{"compound": "beta-MoMgO4", "method": "r2SCAN+D3", "remark": "D3 may have made this false", "volume of the conventional unit cell [Å³]": 634.6, "number of formula units Z": 8}